Simulation summary

DFT-LDA run on WVS₂Te₂ in #156 (remark: another spin order may be lower) finished: magnetic moment = 0.68 μB/formula unit
DFT (PBEsol) run on CaMn₂C₂ in #70 (remark: other calculations of this phase find no net moment) finished: magnetic moment = 1.57 μB/formula unit
HSE06 hybrid DFT run on Tl3YO6 in Ia-3 finished: magnetic moment = 0.00 μB/formula unit
r2SCAN+U run on PtTi₅O₁₂ in #13 finished: magnetic moment = 0.00 μB/formula unit